Ca2ScPuN4 (P2/m); r²SCAN shifted to the HSE06 gap; refractive index at 589 nm (nearly perpendicular to the ab plane): 2.80; refractive index at 589 nm (along b): 3.09; refractive index at 589 nm (at 9° from a): 3.51
orthorhombic ScNbCo2Sb2 (Pmn21); r²SCAN shifted to the HSE06 gap; refractive index at 589 nm (along a): 5.63; refractive index at 589 nm (along b): 5.73; refractive index at 589 nm (along c): 5.67
monoclinic Tl3Tb2SbSe6 (C2/m); r²SCAN+rVV10 shifted to the HSE06 gap; refractive index at 589 nm (at 50° from a): 3.92; refractive index at 589 nm (along b): 4.04; refractive index at 589 nm (at 33° from c): 4.29
hexagonal Ba3LaRuIrO9 (P63mc); r²SCAN shifted to the HSE06 gap; refractive index at 589 nm (across c): 1.61; refractive index at 589 nm (along c): 1.77
calcium-ferrite-type CaGa2O4; r²SCAN shifted to the HSE06 gap; refractive index at 589 nm (along a): 1.93; refractive index at 589 nm (along b): 1.96; refractive index at 589 nm (along c): 1.94; vs experiment: CaGa2O4 (phase not stated): refractive index = 1.751 (at 589 nm, least principal value), refractive index = 1.778 (at 589 nm, greatest principal value)
tetragonal BaAl2Te4 (I422); r²SCAN+rVV10 shifted to the HSE06 gap; refractive index at 589 nm (across c): 2.66; refractive index at 589 nm (along c): 2.87
orthorhombic CaMgOS (Pca21); r²SCAN shifted to the HSE06 gap; refractive index at 589 nm (along a): 1.99; refractive index at 589 nm (along b): 1.98; refractive index at 589 nm (along c): 2.00
orthorhombic LaSbS3 (Pnma); r²SCAN shifted to the HSE06 gap; refractive index at 589 nm (along a): 3.73; refractive index at 589 nm (along b): 3.93; refractive index at 589 nm (along c): 3.61
tetragonal potassium hexafluororhenate(IV) (P42/mnm); r²SCAN shifted to the HSE06 gap; refractive index at 589 nm (across c): 1.44; refractive index at 589 nm (along c): 1.45
Li2GdHoF8 (I-4); r²SCAN shifted to the HSE06 gap; refractive index at 589 nm (across c): 1.46; refractive index at 589 nm (along c): 1.47
orthorhombic Nd3MoO7 (P212121); r²SCAN+U shifted to the HSE06 gap; refractive index at 589 nm (along a): 2.29; refractive index at 589 nm (along b): 2.30; refractive index at 589 nm (along c): 2.41
hexagonal Rb6CaO4 (P63mc); r²SCAN shifted to the HSE06 gap; refractive index at 589 nm (across c): 1.80; refractive index at 589 nm (along c): 1.83
monoclinic KNaHfO3 (C2/c); r²SCAN shifted to the HSE06 gap; refractive index at 589 nm (nearly perpendicular to the bc plane): 1.70; refractive index at 589 nm (at 3° from c): 1.76; refractive index at 589 nm (along b): 1.78
monoclinic ThS2Br2 (C2/m); r²SCAN+rVV10 shifted to the HSE06 gap; refractive index at 589 nm (at 51° from c): 2.07; refractive index at 589 nm (along b): 2.17; refractive index at 589 nm (at 30° from a): 2.22
monoclinic BaSiSe3 (P21/c); r²SCAN+rVV10 shifted to the HSE06 gap; refractive index at 589 nm (along a): 2.19; refractive index at 589 nm (along b): 2.33; refractive index at 589 nm (perpendicular to the ab plane): 2.34
rhombohedral TaV(PO4)3 (R3c); r²SCAN+U shifted to the HSE06 gap; refractive index at 589 nm (across c): 1.84; refractive index at 589 nm (along c): 1.83
monoclinic SrBi2F8 (C2/m); r²SCAN shifted to the HSE06 gap + spin-orbit coupling; refractive index at 589 nm (at 34° from c): 1.78; refractive index at 589 nm (at 21° from a): 1.81; refractive index at 589 nm (along b): 1.81
monoclinic LiAc(CO3)2 (C2/c); r²SCAN shifted to the HSE06 gap; refractive index at 589 nm (at 8° from c): 1.60; refractive index at 589 nm (along b): 1.73; refractive index at 589 nm (nearly perpendicular to the bc plane): 1.75
monoclinic Cs2UNp2S6 (C2/m); r²SCAN+rVV10 shifted to the HSE06 gap; refractive index at 589 nm (at 3° from b): 2.37; refractive index at 589 nm (perpendicular to the ab plane): 2.13; refractive index at 589 nm (at 4° from a): 2.87
tetragonal Sr2ThF8 (I4/mmm); r²SCAN shifted to the HSE06 gap; refractive index at 589 nm (across c): 1.46; refractive index at 589 nm (along c): 1.47
monoclinic LiWO3 (C2/m); r²SCAN+U shifted to the HSE06 gap; refractive index at 589 nm (at 42° from c): 2.03; refractive index at 589 nm (at 21° from a): 2.48; refractive index at 589 nm (along b): 2.96
triclinic C8H8HoNO9 (P-1); r²SCAN+rVV10 shifted to the HSE06 gap; refractive index at 589 nm (at 15° from a): 1.53; refractive index at 589 nm (at 53° from b): 1.84; refractive index at 589 nm (at 33° from c): 1.87
monoclinic SrMg3SnN4 (Cm); r²SCAN shifted to the HSE06 gap; refractive index at 589 nm (along b): 2.51; refractive index at 589 nm (along a): 2.51; refractive index at 589 nm (perpendicular to the ab plane): 2.57
monoclinic KHf(CO3)(PO4) (P21); r²SCAN shifted to the HSE06 gap; refractive index at 589 nm (along b): 1.55; refractive index at 589 nm (at 14° from a): 1.59; refractive index at 589 nm (at 21° from c): 1.66